## Hf2CoRh in P4/mmm
r2SCAN-L results
unit cell volume (Z = 1): 65.47 Å³

## La3Pd2AgIn3 in P-62m
r2SCAN results
unit cell volume: 222.7 Å³
number of atoms in the cell: 9
volume per atom: 24.74 Å³

## 3C-GeC
LDA results
unit cell volume (8 atoms): 91.47 Å³

## Pd3TiTeSe7 in Cm
rev-vdW-DF2 results
unit cell volume (Z = 2): 512.6 Å³
volume per atom: 21.36 Å³

## BaSr2VAs3 in Cmce
PBE results
unit cell volume (56 atoms): 1709 Å³
volume per atom: 30.52 Å³

## TaV2MoO6 in R3
PBEsol results
remark: doubtful: it relaxed to a cell whose proportions differ from the given one's by over 8%
unit cell volume (hexagonal axes, Z = 3): 311.2 Å³

## Al1 N2 Sc1 in P3m1, No. 156
PET-MAD-S 1.6 (machine-learned potential) results
unit cell volume: 49.52 Å³
number of atoms in the cell: 4

## Lu5 Sn3 in P6₃/mcm, No. 193
rev-vdW-DF2 results
unit cell volume (16 atoms): 415.0 Å³

## Ge3 Pb2 Si1 in Cm, No. 8
PET-MAD-S 1.6 (machine-learned potential) results
unit cell volume: 336.2 Å³
number of atoms in the cell: 12
volume per atom: 28.02 Å³

## Al4 As3 Ga4 N4 P1 in R3m, No. 160
PBE results
unit cell volume (hexagonal axes): 807.2 Å³
number of formula units Z: 3
volume per atom: 16.82 Å³

## CuZr in Cmcm
PBEsol results
unit cell volume (8 atoms): 135.5 Å³
volume per atom: 16.94 Å³

## Al6 Mo1 Nb1 in P4/mmm, No. 123
mBEEF results
unit cell volume (8 atoms): 121.1 Å³

## CaSn2S4 in Pnma
r2SCAN+rVV10 results
unit cell volume: 758.0 Å³
number of atoms in the cell: 28
volume per atom: 27.07 Å³

## Mg1 S2 Zn1 in Pmc2₁, No. 26
MACE-MPA-0 (machine-learned potential) results
unit cell volume: 173.5 Å³
number of formula units Z: 2

## In1 N2 Sc1 in P6̄m2, No. 187
r2SCAN results
unit cell volume: 56.60 Å³
number of atoms in the cell: 4

## HfScB4 in Immm
PBEsol results
unit cell volume: 117.2 Å³
number of formula units Z: 2

## Al1 B5 N4 P2 in R3, No. 146
MACE-MPA-0 (machine-learned potential) results
unit cell volume (hexagonal axes): 337.6 Å³
number of atoms in the cell: 36
volume per atom: 9.377 Å³

## Ni1 Sr1 Zn11 in C2/m, No. 12
r2SCAN results
unit cell volume: 400.9 Å³
number of formula units Z: 2

## Cr7 Ni1 O12 in R3c, No. 161
r2SCAN+U results
unit cell volume (hexagonal axes, 120 atoms): 1159 Å³
volume per atom: 9.660 Å³

## Ag1 Co1 Nb1 Rh1 in Pmmm, No. 47
MACE-MPA-0 (machine-learned potential) results
unit cell volume (4 atoms): 59.17 Å³
volume per atom: 14.79 Å³

## Mg1 O1 in I4/m, No. 87
HSE06 results
unit cell volume: 224.7 Å³
number of atoms in the cell: 16
volume per atom: 14.05 Å³

## Ir2 Ta1 in Cmcm, No. 63
r2SCAN results
unit cell volume: 184.1 Å³
number of formula units Z: 4

## Ni1 P2 Se7 in C2, No. 5
r2SCAN results
unit cell volume (Z = 2): 558.4 Å³

## Mo1 Ta1 W2 in Fm3̄m, No. 225
rMS-RPBEl results
unit cell volume: 258.4 Å³
number of atoms in the cell: 16